Simulation summary

tetragonal TlSe, hole carriers / r2SCAN + SOC (remark: The undoped crystal's own electrons and holes change the coefficient by 10 μV/K or more up to 10¹⁸ per cm³ at 300 K, up to 10¹⁹ at 600 K and up to 10²⁰ at 900 K, and the second set's often at heavier doping and lower temperature too. Those values, of which some even have their sign reversed, hang on the gap, and on giving electrons and holes the same relaxation time. r2SCAN usually makes a gap too narrow. HSE06 gives these bands a gap of 0.44 eV) / Seebeck coefficient α for a doping density of 1e+18/cm³ at 300 K: 58 μV K⁻¹ / Seebeck coefficient α for a doping density of 1e+19/cm³ at 300 K: 200 μV K⁻¹ / Seebeck coefficient α for a doping density of 1e+20/cm³ at 300 K: 65 μV K⁻¹
Sr2PtTeO6 (space group C2/m), hole carriers / r2SCAN + SOC / Seebeck coefficient α for a doping density of 1e+18/cm³ at 300 K: 708 μV K⁻¹ / Seebeck coefficient α for a doping density of 1e+19/cm³ at 300 K: 510 μV K⁻¹ / Seebeck coefficient α for a doping density of 1e+20/cm³ at 300 K: 312 μV K⁻¹ / Seebeck coefficient α for a doping density of 1e+21/cm³ at 300 K: 120 μV K⁻¹
BiTa3O9 (space group P21/m), hole carriers / HSE06 + SOC / Seebeck coefficient α for a doping density of 1e+18/cm³ at 300 K: 638 μV K⁻¹ / Seebeck coefficient α for a doping density of 1e+19/cm³ at 300 K: 441 μV K⁻¹ / Seebeck coefficient α for a doping density of 1e+20/cm³ at 300 K: 247 μV K⁻¹ / Seebeck coefficient α for a doping density of 1e+21/cm³ at 300 K: 85 μV K⁻¹
Ba2CaB6O12 (space group R-3), electrons / r2SCAN + SOC / Seebeck coefficient α for a doping density of 1e+18/cm³ at 300 K: -423 μV K⁻¹ / Seebeck coefficient α for a doping density of 1e+19/cm³ at 300 K: -230 μV K⁻¹ / Seebeck coefficient α for a doping density of 1e+20/cm³ at 300 K: -78 μV K⁻¹
NaZnP (space group P4/nmm), holes / r2SCAN + SOC (remark: The undoped crystal's own electrons and holes change the coefficient by 10 μV/K or more up to 10¹⁸ per cm³ at 900 K, and the second set's often at heavier doping and lower temperature too. Those values hang on the gap, and on giving electrons and holes the same relaxation time. r2SCAN usually makes a gap too narrow. HSE06 gives these bands a gap of 1.75 eV) / Seebeck coefficient α for a doping density of 1e+18/cm³ at 300 K: 584 μV K⁻¹ / Seebeck coefficient α for a doping density of 1e+19/cm³ at 300 K: 387 μV K⁻¹ / Seebeck coefficient α for a doping density of 1e+20/cm³ at 300 K: 200 μV K⁻¹ / Seebeck coefficient α for a doping density of 1e+21/cm³ at 300 K: 67 μV K⁻¹
Y2Hf2O5Se2 (space group I4/mmm), holes / HSE06 + SOC / Seebeck coefficient α for a doping density of 1e+18/cm³ at 300 K: 466 μV K⁻¹ / Seebeck coefficient α for a doping density of 1e+19/cm³ at 300 K: 268 μV K⁻¹ / Seebeck coefficient α for a doping density of 1e+20/cm³ at 300 K: 81 μV K⁻¹ / Seebeck coefficient α for a doping density of 1e+21/cm³ at 300 K: 15 μV K⁻¹
Ca2NbN3 (space group C2/c), hole carriers / r2SCAN + SOC / Seebeck coefficient α for a doping density of 1e+18/cm³ at 300 K: 457 μV K⁻¹ / Seebeck coefficient α for a doping density of 1e+19/cm³ at 300 K: 263 μV K⁻¹ / Seebeck coefficient α for a doping density of 1e+20/cm³ at 300 K: 102 μV K⁻¹ / Seebeck coefficient α for a doping density of 1e+21/cm³ at 300 K: 26 μV K⁻¹
Sr5Mo2N7 (space group P-1), n-type carriers / r2SCAN + SOC / Seebeck coefficient α for a doping density of 1e+18/cm³ at 300 K: -588 μV K⁻¹ / Seebeck coefficient α for a doping density of 1e+19/cm³ at 300 K: -391 μV K⁻¹ / Seebeck coefficient α for a doping density of 1e+20/cm³ at 300 K: -206 μV K⁻¹ / Seebeck coefficient α for a doping density of 1e+21/cm³ at 300 K: -61 μV K⁻¹
Mg4HgS5 (space group R3m), hole carriers / HSE06 + SOC / Seebeck coefficient α for a doping density of 1e+18/cm³ at 300 K: 565 μV K⁻¹ / Seebeck coefficient α for a doping density of 1e+19/cm³ at 300 K: 366 μV K⁻¹ / Seebeck coefficient α for a doping density of 1e+20/cm³ at 300 K: 165 μV K⁻¹ / Seebeck coefficient α for a doping density of 1e+21/cm³ at 300 K: 23 μV K⁻¹
BaZnOTe (space group P63mc), electrons / HSE06 + SOC / Seebeck coefficient α for a doping density of 1e+18/cm³ at 300 K: -334 μV K⁻¹ / Seebeck coefficient α for a doping density of 1e+19/cm³ at 300 K: -168 μV K⁻¹ / Seebeck coefficient α for a doping density of 1e+20/cm³ at 300 K: -70 μV K⁻¹ / Seebeck coefficient α for a doping density of 1e+21/cm³ at 300 K: -38 μV K⁻¹
Ag2GeF6 (space group P21/c), hole carriers / HSE06 + SOC (remark: The holes are so heavy that they may hop rather than move in bands, which the calculation assumes) / Seebeck coefficient α for a doping density of 1e+18/cm³ at 300 K: 811 μV K⁻¹ / Seebeck coefficient α for a doping density of 1e+19/cm³ at 300 K: 613 μV K⁻¹ / Seebeck coefficient α for a doping density of 1e+20/cm³ at 300 K: 415 μV K⁻¹ / Seebeck coefficient α for a doping density of 1e+21/cm³ at 300 K: 219 μV K⁻¹
CsSb2S4 (space group P-1), hole carriers / r2SCAN + SOC / Seebeck coefficient α for a doping density of 1e+18/cm³ at 300 K: 546 μV K⁻¹ / Seebeck coefficient α for a doping density of 1e+19/cm³ at 300 K: 349 μV K⁻¹ / Seebeck coefficient α for a doping density of 1e+20/cm³ at 300 K: 163 μV K⁻¹ / Seebeck coefficient α for a doping density of 1e+21/cm³ at 300 K: 46 μV K⁻¹
MgAl4O7 (space group C2/c), hole carriers / r2SCAN + SOC / Seebeck coefficient α for a doping density of 1e+18/cm³ at 300 K: 666 μV K⁻¹ / Seebeck coefficient α for a doping density of 1e+19/cm³ at 300 K: 469 μV K⁻¹ / Seebeck coefficient α for a doping density of 1e+20/cm³ at 300 K: 278 μV K⁻¹ / Seebeck coefficient α for a doping density of 1e+21/cm³ at 300 K: 123 μV K⁻¹
CsNdS2 (space group R-3m), n-type carriers / r2SCAN + SOC / Seebeck coefficient α for a doping density of 1e+18/cm³ at 300 K: -521 μV K⁻¹ / Seebeck coefficient α for a doping density of 1e+19/cm³ at 300 K: -325 μV K⁻¹ / Seebeck coefficient α for a doping density of 1e+20/cm³ at 300 K: -144 μV K⁻¹ / Seebeck coefficient α for a doping density of 1e+21/cm³ at 300 K: -38 μV K⁻¹
Si2Se3S (space group Cm), n-type carriers / HSE06 + SOC / Seebeck coefficient α for a doping density of 1e+18/cm³ at 300 K: -485 μV K⁻¹ / Seebeck coefficient α for a doping density of 1e+19/cm³ at 300 K: -290 μV K⁻¹ / Seebeck coefficient α for a doping density of 1e+20/cm³ at 300 K: -116 μV K⁻¹ / Seebeck coefficient α for a doping density of 1e+21/cm³ at 300 K: -32 μV K⁻¹
LaPdP (space group P63/mmc), n-type carriers / r2SCAN + SOC (remark: The undoped crystal's own electrons and holes change the coefficient by 10 μV/K or more up to 10²¹ per cm³ at 300 K, up to 10²¹ at 600 K and up to 10²¹ at 900 K, and the second set's often at heavier doping and lower temperature too. Those values hang on the overlap, and on giving electrons and holes the same relaxation time. r2SCAN can close a real gap. HSE06 gives these bands no gap) / Seebeck coefficient α for a doping density of 1e+18/cm³ at 300 K: -4 μV K⁻¹ / Seebeck coefficient α for a doping density of 1e+19/cm³ at 300 K: -4 μV K⁻¹ / Seebeck coefficient α for a doping density of 1e+20/cm³ at 300 K: -5 μV K⁻¹
ZnS (space group P3m1), n-type carriers / r2SCAN + SOC / Seebeck coefficient α for a doping density of 1e+18/cm³ at 300 K: -286 μV K⁻¹ / Seebeck coefficient α for a doping density of 1e+19/cm³ at 300 K: -113 μV K⁻¹ / Seebeck coefficient α for a doping density of 1e+20/cm³ at 300 K: -27 μV K⁻¹
massicot (PbO), hole carriers / HSE06 + SOC / Seebeck coefficient α for a doping density of 1e+18/cm³ at 300 K: 736 μV K⁻¹ / Seebeck coefficient α for a doping density of 1e+19/cm³ at 300 K: 538 μV K⁻¹ / Seebeck coefficient α for a doping density of 1e+20/cm³ at 300 K: 339 μV K⁻¹ / Seebeck coefficient α for a doping density of 1e+21/cm³ at 300 K: 146 μV K⁻¹
monoclinic BaBiO3 (space group C2/m), hole carriers / r2SCAN + SOC (remark: The undoped crystal's own electrons and holes change the coefficient by 10 μV/K or more up to 10¹⁸ per cm³ at 300 K, up to 10²⁰ at 600 K and up to 10²⁰ at 900 K, and the second set's often at heavier doping and lower temperature too. Those values, of which some even have their sign reversed, hang on the gap, and on giving electrons and holes the same relaxation time. r2SCAN usually makes a gap too narrow. HSE06 gives these bands a gap of 0.59 eV) / Seebeck coefficient α for a doping density of 1e+18/cm³ at 300 K: 386 μV K⁻¹ / Seebeck coefficient α for a doping density of 1e+19/cm³ at 300 K: 433 μV K⁻¹ / Seebeck coefficient α for a doping density of 1e+20/cm³ at 300 K: 240 μV K⁻¹ / Seebeck coefficient α for a doping density of 1e+21/cm³ at 300 K: 65 μV K⁻¹
Cs3CdCl5 (space group I4/mcm), n-type carriers / HSE06 + SOC / Seebeck coefficient α for a doping density of 1e+18/cm³ at 300 K: -408 μV K⁻¹ / Seebeck coefficient α for a doping density of 1e+19/cm³ at 300 K: -217 μV K⁻¹ / Seebeck coefficient α for a doping density of 1e+20/cm³ at 300 K: -71 μV K⁻¹
ErHCl (space group R-3m), hole carriers / r2SCAN + SOC (remark: The undoped crystal's own electrons and holes change the coefficient by 10 μV/K or more up to 10²⁰ per cm³ at 300 K, up to 10²⁰ at 600 K and up to 10²¹ at 900 K, and the second set's often at heavier doping and lower temperature too. Those values, of which some even have their sign reversed, hang on the overlap, and on giving electrons and holes the same relaxation time. r2SCAN can close a real gap. In the DFT code and without spin-orbit coupling, HSE06 gives these bands no gap) / Seebeck coefficient α for a doping density of 1e+18/cm³ at 300 K: -23 μV K⁻¹ / Seebeck coefficient α for a doping density of 1e+19/cm³ at 300 K: -23 μV K⁻¹ / Seebeck coefficient α for a doping density of 1e+20/cm³ at 300 K: -22 μV K⁻¹ / Seebeck coefficient α for a doping density of 1e+21/cm³ at 300 K: 7 μV K⁻¹
natrite (Na2CO3), hole carriers / r2SCAN + SOC / Seebeck coefficient α for a doping density of 1e+18/cm³ at 300 K: 691 μV K⁻¹ / Seebeck coefficient α for a doping density of 1e+19/cm³ at 300 K: 493 μV K⁻¹ / Seebeck coefficient α for a doping density of 1e+20/cm³ at 300 K: 297 μV K⁻¹ / Seebeck coefficient α for a doping density of 1e+21/cm³ at 300 K: 121 μV K⁻¹
LaIrGe3 (space group I4mm), n-type carriers / r2SCAN + SOC (remark: The undoped crystal's own electrons and holes change the coefficient by 10 μV/K or more up to 10²¹ per cm³ at 300 K, up to 10²¹ at 600 K and up to 10²¹ at 900 K, and the second set's often at heavier doping and lower temperature too. Those values, of which some even have their sign reversed, hang on the overlap, and on giving electrons and holes the same relaxation time. HSE06 gives these bands no gap) / Seebeck coefficient α for a doping density of 1e+18/cm³ at 300 K: 2 μV K⁻¹ / Seebeck coefficient α for a doping density of 1e+19/cm³ at 300 K: 2 μV K⁻¹ / Seebeck coefficient α for a doping density of 1e+20/cm³ at 300 K: 2 μV K⁻¹ / Seebeck coefficient α for a doping density of 1e+21/cm³ at 300 K: 2 μV K⁻¹
CaMg3Si4O12 (space group C2), hole carriers / r2SCAN + SOC / Seebeck coefficient α for a doping density of 1e+18/cm³ at 300 K: 755 μV K⁻¹ / Seebeck coefficient α for a doping density of 1e+19/cm³ at 300 K: 557 μV K⁻¹ / Seebeck coefficient α for a doping density of 1e+20/cm³ at 300 K: 359 μV K⁻¹ / Seebeck coefficient α for a doping density of 1e+21/cm³ at 300 K: 164 μV K⁻¹
CdZn4Se5 (space group I-4m2), holes / HSE06 + SOC / Seebeck coefficient α for a doping density of 1e+18/cm³ at 300 K: 481 μV K⁻¹ / Seebeck coefficient α for a doping density of 1e+19/cm³ at 300 K: 292 μV K⁻¹ / Seebeck coefficient α for a doping density of 1e+20/cm³ at 300 K: 132 μV K⁻¹ / Seebeck coefficient α for a doping density of 1e+21/cm³ at 300 K: 35 μV K⁻¹
delta-SrSiO3, n-type carriers / HSE06 + SOC / Seebeck coefficient α for a doping density of 1e+18/cm³ at 300 K: -398 μV K⁻¹ / Seebeck coefficient α for a doping density of 1e+19/cm³ at 300 K: -208 μV K⁻¹ / Seebeck coefficient α for a doping density of 1e+20/cm³ at 300 K: -66 μV K⁻¹
Ti(CO3)2 (space group P21/c), hole carriers / r2SCAN + SOC / Seebeck coefficient α for a doping density of 1e+18/cm³ at 300 K: 642 μV K⁻¹ / Seebeck coefficient α for a doping density of 1e+19/cm³ at 300 K: 446 μV K⁻¹ / Seebeck coefficient α for a doping density of 1e+20/cm³ at 300 K: 266 μV K⁻¹ / Seebeck coefficient α for a doping density of 1e+21/cm³ at 300 K: 142 μV K⁻¹
LaBi3S6 (space group P21/m), hole carriers / HSE06 + SOC / Seebeck coefficient α for a doping density of 1e+18/cm³ at 300 K: 606 μV K⁻¹ / Seebeck coefficient α for a doping density of 1e+19/cm³ at 300 K: 409 μV K⁻¹ / Seebeck coefficient α for a doping density of 1e+20/cm³ at 300 K: 219 μV K⁻¹ / Seebeck coefficient α for a doping density of 1e+21/cm³ at 300 K: 57 μV K⁻¹
LiMgPdSn-type TiFeCoAl, n-type carriers / r2SCAN + SOC (remark: The undoped crystal's own electrons and holes change the coefficient by 10 μV/K or more up to 10¹⁹ per cm³ at 600 K and up to 10²⁰ at 900 K, and the second set's often at heavier doping and lower temperature too. Those values, of which some even have their sign reversed, hang on the gap, and on giving electrons and holes the same relaxation time. HSE06 gives these bands a gap of 1.43 eV) / Seebeck coefficient α for a doping density of 1e+18/cm³ at 300 K: -698 μV K⁻¹ / Seebeck coefficient α for a doping density of 1e+19/cm³ at 300 K: -502 μV K⁻¹ / Seebeck coefficient α for a doping density of 1e+20/cm³ at 300 K: -305 μV K⁻¹ / Seebeck coefficient α for a doping density of 1e+21/cm³ at 300 K: -120 μV K⁻¹
Sr2YAlS5 (space group Cmc21), n-type carriers / r2SCAN + SOC / Seebeck coefficient α for a doping density of 1e+18/cm³ at 300 K: -430 μV K⁻¹ / Seebeck coefficient α for a doping density of 1e+19/cm³ at 300 K: -238 μV K⁻¹ / Seebeck coefficient α for a doping density of 1e+20/cm³ at 300 K: -87 μV K⁻¹
KCa4(BO3)3 (space group Ama2), hole carriers / HSE06 + SOC (remark: The holes are so heavy that they may hop rather than move in bands, which the calculation assumes) / Seebeck coefficient α for a doping density of 1e+18/cm³ at 300 K: 687 μV K⁻¹ / Seebeck coefficient α for a doping density of 1e+19/cm³ at 300 K: 489 μV K⁻¹ / Seebeck coefficient α for a doping density of 1e+20/cm³ at 300 K: 292 μV K⁻¹ / Seebeck coefficient α for a doping density of 1e+21/cm³ at 300 K: 102 μV K⁻¹
BaAg2GeS4 (space group I-42m), hole carriers / HSE06 + SOC / Seebeck coefficient α for a doping density of 1e+18/cm³ at 300 K: 418 μV K⁻¹ / Seebeck coefficient α for a doping density of 1e+19/cm³ at 300 K: 226 μV K⁻¹ / Seebeck coefficient α for a doping density of 1e+20/cm³ at 300 K: 77 μV K⁻¹ / Seebeck coefficient α for a doping density of 1e+21/cm³ at 300 K: 40 μV K⁻¹